| Crystal | Space group | System | Method | Result |
|---|---|---|---|---|
| HgZn4Se4Te | Imm2 | - | r2SCAN meta-GGA | lowest ω_opt(Γ) (< 0 if imaginary) 24.79 cm⁻¹ |
| ZrSn2O6 | No. 162 | in the unit cell of ZrGe2O6 | r2SCAN meta-GGA | lowest ω_opt(Γ) (< 0 if imaginary) 72.45 cm⁻¹ |
| MoV2C2 | No. 166 | - | HSE06 hybrid DFT | lowest ω_opt(Γ) (< 0 if imaginary) 167.2 cm⁻¹ |
| NaYIn2Cl6 | R3 | - | r2SCAN meta-GGA | lowest ω_opt(Γ) (< 0 if imaginary) 27.77 cm⁻¹; ε_∞ (isotropic average) 3.346; isotropically averaged refractive index n(λ → ∞) 1.829; birefringence n_∥ − n_⊥ relative to the optic axis -0.015 |
| AgLi2PS4 | No. 121 | +4.5% [100]/[001] shear strain | PET-OMat-S (machine-learned potential) | lowest ω_opt(Γ) (< 0 if imaginary) 51.87 cm⁻¹ |
| CsInCl2 | No. 166 | in the unit cell of CsInBr2 | r2SCAN meta-GGA | lowest ω_opt(Γ) (< 0 if imaginary) -36.97 cm⁻¹; ε_∞ (isotropic average) 2.924; isotropically averaged refractive index n(λ → ∞) 1.710; birefringence n_∥ − n_⊥ relative to the optic axis -0.060 |
| SrC6 | No. 166 | - | DFT (PBEsol) | lowest ω_opt(Γ) (< 0 if imaginary) 87.33 cm⁻¹; basal-plane ρ_e-ph at room temperature 10.62 μΩ·cm; phonon contribution to the c-axis resistivity at room temperature 38.23 μΩ·cm; λ_e-ph 0.589; conduction-electron mean free path at room temperature 9.548 nm |
| BaV2As2O11 | R-3m | - | r²SCAN+D3(BJ) | lowest ω_opt(Γ) (< 0 if imaginary) -502.7 cm⁻¹ |
| HfSSe | P21/m | - | rVV10 | lowest ω_opt(Γ) (< 0 if imaginary) 53.35 cm⁻¹ |
| PCl3 | P63 | at 1 GPa | rVV10 | lowest ω_opt(Γ) (< 0 if imaginary) 63.79 cm⁻¹ |
| Sc2OsPd | No. 123 | - | HSE06 hybrid DFT | lowest ω_opt(Γ) (< 0 if imaginary) 121.7 cm⁻¹ |
| PdSn2 | Fm-3m | +3% uniaxial strain along [001], other dimensions held | HSE06 hybrid DFT | lowest ω_opt(Γ) (< 0 if imaginary) 110.5 cm⁻¹ |
| ZrTaRh2 | P4/mmm | - | HISS | lowest ω_opt(Γ) (< 0 if imaginary) 98.83 cm⁻¹ |
| BaSWO6 | P3 | - | PET-OMAD-S+D3(BJ) (machine-learned potential) | lowest ω_opt(Γ) (< 0 if imaginary) 64.34 cm⁻¹ |
| SrGa2O4 | No. 4 | - | r2SCAN meta-GGA | lowest ω_opt(Γ) (< 0 if imaginary) 65.99 cm⁻¹; ε_∞ (isotropic average) 3.168; isotropically averaged refractive index n(λ → ∞) 1.780 |
| LaPt2Al3 | No. 191 | - | PET-OMAD-S (machine-learned potential) | lowest ω_opt(Γ) (< 0 if imaginary) 78.04 cm⁻¹ |
| Li4MnNiGe2S8 | No. 38 | - | PET-OMat-S (machine-learned potential) | lowest ω_opt(Γ) (< 0 if imaginary) 63.61 cm⁻¹ |
| Ti2SnPtS8 | P3m1 | - | rVV10 | lowest ω_opt(Γ) (< 0 if imaginary) 18.97 cm⁻¹ |
| LaPtCu2 | R3m | - | PET-OMat-S (machine-learned potential) | lowest ω_opt(Γ) (< 0 if imaginary) 74.22 cm⁻¹ |
| ScWN3 | Ama2 | on the lattice of YWN3 | DFT (PBEsol) | lowest ω_opt(Γ) (< 0 if imaginary) -112.1 cm⁻¹ |
| TiSeTe | No. 164 | in the unit cell of HfSeTe | rVV10 | lowest ω_opt(Γ) (< 0 if imaginary) -39.90 cm⁻¹ |
| Hg4Zn3Se2Te5 | No. 160 | biaxial ε_∥ = +2.4%, (11-20) plane | DFT (PBEsol) | lowest ω_opt(Γ) (< 0 if imaginary) 15.71 cm⁻¹ |
| TaRhPtCu | No. 216 | - | DFT (PBEsol) | lowest ω_opt(Γ) (< 0 if imaginary) 132.9 cm⁻¹ |
| NiAlF6 | No. 12 | - | r²SCAN+rVV10 | lowest ω_opt(Γ) (< 0 if imaginary) 137.3 cm⁻¹ |